We ran PBEsol on YNaPb2S4 (yttrium sodium lead sulfide) (space group P2/m) and found that its E_f is -1.2 eV per atom.
When the Cu-Au-Ga compound Cu3Au4Ga (space group Pmma) is calculated with r2SCAN, the average Bader volume of Cu is 11.1 Å^3, the average Bader volume of Au is 18.6 Å^3 and the average Bader volume of Ga is 11.8 Å^3.
We ran r2SCAN on the (131) surface of Hf6N5 (space group C2/m) and found that its vacuum work function is 2.6 eV.
We ran r2SCAN on BaSn2O3 (space group C2/c) and found that its second-order elastic constant C46 is -1.5 GPa.
We ran r2SCAN on the Cr-Pt-Sn compound CrPt2Sn4 (space group R-3m) and found that its saturation magnetic polarisation Js is 0.28 T and its spin polarization ratio at the Fermi level is 5 %.
When HfNiP (hafnium nickel phosphide) (space group Pnma) is calculated with r2SCAN, the plasma energy ħω_p is 2.74 eV, the rms Fermi velocity ⟨v_F²⟩^(1/2) is 3.04 ×10⁵ m/s, the figure of merit ρ0λ is 20.7 ×10⁻¹⁶ Ω m², the smallest principal plasma frequency is 2.30 eV, the largest intraband plasma frequency is 3.19 eV and the product of bulk resistivity and mean free path (ρ0λ) along the optimal axis is 15.0 ×10⁻¹⁶ Ω m².
When non-crystalline Si0.81Y0.14Al0.05O1.41N0.33 is calculated with r²SCAN+rVV10 (remark: a learned potential made the glass), the harmonic phonon specific heat at 500 K is 0.852 J/g·K and the harmonic phonon specific heat at 600 K is 0.906 J/g·K.
We ran HSE06 with spin–orbit coupling on Be2Ge2AsP3 (space group C2) and found that its intrinsic σ/τ at 900 K is 0.00095 ×10¹⁸ per Ω m s.
In experiments on NaBa4Sb3O12 (Im-3m), a = 8.221 Å (cubic). We ran r²SCAN0 on NaBa4Sb3O12 (space group Im-3m) and found that its a-axis length is 8.237 Å.
We ran r2SCAN on Sc3Rh4Si4 (space group Immm) and found that its electronic density of states at the Fermi level N(EF) is 0.44 per eV per atom.
We ran r2SCAN on the Sr-Mg-Pt-Zn compound SrMgPt2Zn2 (space group P-3m1) and found that its V/N is 20 Å³ per atom.
We ran DD-RSH-CAM on Sn on Ga's site in wurtzite GaP (space group P63mc) (remark: further charges may be stable) and found that its charge-state transition level (1+/1−) referenced to the VBM is 2.11 eV and its charge-state transition level (1+/1−) under the CBM is 0.18 eV.
When non-crystalline Nb2O5-SiO2-TiO2 (molar ratio 40.8:49.3:9.9) is calculated with r²SCAN+rVV10 (remark: a learned potential made the glass; this method failed its lab check; its conductivities tend to be low), the harmonic (Allen-Feldman) thermal conductivity at 600 K is 0.858 W m-1 K-1.
When holes in Ba2HfSe4 (space group I4/mmm) is calculated with r²SCAN with spin–orbit coupling (remark: The undoped crystal's own electrons and holes change the coefficient by 10 μV/K or more up to 10¹⁸ per cm³ at 600 K and up to 10¹⁹ at 900 K, and the second set's often at heavier doping and lower temperature too. Those values, of which some even have their sign reversed, hang on the gap, and on giving electrons and holes the same relaxation time. r2SCAN usually makes a gap too narrow. HSE06 gives these bands a gap of 1.12 eV), the maximum S²σ/τ at 300 K is 18 ×10¹⁰ W/(m K² s), the maximum S²σ/τ at 600 K is 39 ×10¹⁰ W/(m K² s) and the maximum S²σ/τ at 900 K is 48 ×10¹⁰ W/(m K² s).
We ran HSE06 on Na_Ca in CaH2P2O7 (space group C2/c) (remark: further charges may be stable) and found that its charge-state transition level (0/1−) referenced to the VBM is 1.25 eV and its charge-state transition level (0/1−) under the CBM is 6.45 eV.
When BaGe4O9 (space group P321) is calculated with r2SCAN, the bulk modulus B is 99 GPa.
We ran r2SCAN on the (100) surface of Ca5Ge3O11 (space group P-1) (ending in 2 O over Ca (out of CaGe), Ge (out of CaGe) and 2 O) and found that its specific surface energy is 0.8 J/m2.
We ran r²SCAN+U on BiFe2ScO6 (bismuth iron scandium oxide) (space group R3) (absolute temperature 600 K) and found that its κph is 2.4 W m-1 K-1, its κL (isotopically pure) is 2.4 W m-1 K-1, its lattice thermal conductivity κL for 100 nm grains is 2.0 W m-1 K-1, its thermal diffusivity α (lattice only) is 0.71 mm²/s, its volumetric heat capacity at constant volume is 3.34 MJ/(m³ K) and its mode-heat-capacity-weighted average anharmonic linewidth as a percentage of frequency is 7.5.
We ran r²SCAN shifted to the HSE06 gap on La(SeO3)F (space group P21/m) and found that its zero-frequency electronic refractive index is 1.68, its high-frequency dielectric constant ε∞ is 2.81, its index of refraction at 589 nm is 1.70, its long-wavelength birefringence is 0.162, its Δn at 589 nm is 0.174 and its Vd is 43.
We ran r²SCAN+U on ponomarevite (K4Cu4OCl10) and found that its average K Bader charge is 0.88 e, its average Cu Bader charge is 1.07 e, its average O Bader charge is -1.06 e and its average Cl Bader charge is -0.67 e.
We ran r2SCAN on AgSc2S4 (space group Fd-3m) and found that its E_f is -1.5 eV per atom.
When boron substituting for dysprosium in bixbyite Dy2O3 (Wyckoff position 8a (0, 0, 0)) is calculated with DD-RSH-CAM, the PL band width W(300 K) for electron capture by the +1 state is 0.72 eV.
We ran r²SCAN+rVV10 on Sr2Mg2Sb3 (strontium magnesium antimonide) (space group C2/m) (absolute temperature 300 K) and found that its 3rd-order/2nd-order force ratio in percent for thermal displacements with classical statistics is 21, its percent 4-phonon contribution to τ⁻¹ of heat-carrying phonons is 10 and its percent of lattice heat conduction due to interband phonon tunneling is 6.
When KGa(SeO3)2 (space group Pnma) is calculated with r2SCAN, the bulk modulus divided by modulus of rigidity is 1.50, the P-wave velocity VP is 4.57 km s⁻¹, the transverse elastic wave velocity vt is 2.72 km s⁻¹, the average sound velocity is 3.01 km s⁻¹, the θ_Debye is 366 K and the κ_min is 0.93 W m-1 K-1.